DFT results

## orthorhombic Sr$_{2}$Pd$_{4}$GeAs$_{3}$ in #21, point defect $\mathrm{La_{Sr}}$, 1 in 6
PET-OMat-S (machine-learned potential) results
ΔE$_{sub}$: -0.92 eV

## tetragonal silver orthosilicate (Ag$_{4}$SiO$_{4}$) in #86, point defect $\mathrm{Cr_{Si}}$, 1 in 4
PBEsol results
ΔE$_{sub}$: 3.00 eV

## Ca2Pt3InGa4 in C222, Ge substituting for Ga (site 1 of 3), 1 in 12
HSE06 results
remark: doubtful: it includes the strain energy of another functional's geometry
ΔE$_{sub}$: 0.31 eV

## hexagonal LaNiSb in #194, point defect $\mathrm{Si_{Sb}}$, 1 in 8
r2SCAN results
ΔE$_{sub}$: 0.69 eV

## tetragonal Mg$_{2}$CuInS$_{4}$ in #121, point defect $\mathrm{Cl_{S}}$, 1 in 16
PBEsol results
ΔE$_{sub}$: 0.64 eV

## BaSi2-type strontium digermanide, point defect $\mathrm{Ca_{Sr}}$ (9-fold site), 1 in 8
r2SCAN+D3(BJ)-ATM+SOC results
ΔE$_{sub}$: 0.18 eV

## orthorhombic Ca$_{2}$Ir$_{4}$InGe$_{3}$ in #21, point defect $\mathrm{Pt_{Ir}}$ (site 1 of 3), 1 in 12
r2SCAN results
ΔE$_{sub}$: -0.23 eV

## orthorhombic La$_{2}$Pd$_{4}$AuSb$_{3}$ in #21, point defect $\mathrm{Cu_{Pd}}$ (site 2 of 3), 1 in 12
TM results
remark: doubtful: it includes the strain energy of another functional's geometry
ΔE$_{sub}$: 0.76 eV

## trigonal ordered Hf$_{0.6}$Zr$_{0.4}$Se$_{1.4}$Te$_{0.6}$ in #156, point defect $\mathrm{P_{Se}}$ (site 6 of 7), 1 in 21
HSE06+D3(BJ) results
ΔE$_{sub}$: 1.69 eV

## Pb6SnS7 in Immm, As substituting for S (site 4 of 4), 1 in 14
HSE06 results
remark: doubtful: it includes the strain energy of another functional's geometry
ΔE$_{sub}$: 1.37 eV

## tetragonal TiPd$_{5}$Sb in #123, point defect $\mathrm{Cd_{Sb}}$, 1 in 4
PBEsol results
ΔE$_{sub}$: 0.05 eV

## cubic Ba$_{2}$MgRuO$_{6}$ in #225, point defect $\mathrm{Os_{Ru}}$, 1 in 4
r2SCAN+rVV10 results
remark: not the ground state
ΔE$_{sub}$: -1.48 eV

## stibnite diantimony trisulfide, point defect $\mathrm{Si_{Sb}}$ (3-fold site), 1 in 16
HSE06+D3(BJ) results
remark: doubtful: it includes the strain energy of another functional's geometry
ΔE$_{sub}$: 0.48 eV

## monoclinic AlAsSe$_{3}$ in #12, point defect $\mathrm{Te_{Se}}$ (next to 2 Al and 1 As), 1 in 18
r2SCAN+D3(BJ) results
ΔE$_{sub}$: 0.79 eV

## rhombohedral TiTa$_{3}$O$_{6}$ in #148, point defect $\mathrm{S_{O}}$ (4-fold site), 1 in 24
r2SCAN results
ΔE$_{sub}$: 3.45 eV

## tetragonal magnesium germanium diphosphide (MgGeP$_{2}$) in #122, point defect $\mathrm{Mn_{Ge}}$, 1 in 8
MACE-MPA-0+D3(BJ) (machine-learned potential) results
ΔE$_{sub}$: 0.67 eV

## tetragonal ordered In$_{0.25}$Ga$_{0.25}$Al$_{0.5}$N in #112, point defect $\mathrm{Mg_{In}}$, 1 in 4
r2SCAN results
ΔE$_{sub}$: 0.15 eV

## tetragonal ordered In$_{0.5}$Ga$_{0.5}$As$_{0.5}$Sb$_{0.5}$ in #115, point defect $\mathrm{P_{As}}$ (next to 4 Ga), 1 in 8
LDA results
remark: doubtful: it includes the strain energy of another functional's geometry
ΔE$_{sub}$: 0.06 eV

## trigonal ordered Cd$_{0.5}$Hg$_{0.5}$Te in #156, point defect $\mathrm{Au_{Hg}}$ (site 2 of 2), 1 in 8
HSE06 results
remark: doubtful: it includes the strain energy of another functional's geometry
ΔE$_{sub}$: 0.95 eV

## hexagonal InGaS$_{3}$ in #169, point defect $\mathrm{Cd_{In}}$, 1 in 6
PBEsol+D3(BJ) results
remark: doubtful: it includes the strain energy of another functional's geometry
ΔE$_{sub}$: 1.46 eV

## monoclinic ordered In$_{0.375}$Ga$_{0.625}$Se$_{0.75}$S$_{0.25}$ in #6, point defect $\mathrm{Zn_{Ga}}$ (site 4 of 5), 1 in 10
HSE06+D3(BJ) results
remark: doubtful: it includes the strain energy of another functional's geometry
ΔE$_{sub}$: 0.87 eV

## orthorhombic Rh$_{3}$AuZn$_{4}$ in #47, point defect $\mathrm{Li_{Zn}}$ (next to 4 Au and 4 Rh), 1 in 16
r2SCAN+rVV10 results
ΔE$_{sub}$: 0.10 eV

## orthorhombic ordered In$_{0.25}$Ga$_{0.5}$Al$_{0.25}$As in #25, point defect $\mathrm{Si_{Ga}}$ (site 1 of 2), 1 in 8
LDA results
remark: doubtful: it includes the strain energy of another functional's geometry
ΔE$_{sub}$: 1.25 eV

## Zr7P4 in P-1, As substituting for P (site 4 of 4), 1 in 16
HSE06 results
ΔE$_{sub}$: 0.44 eV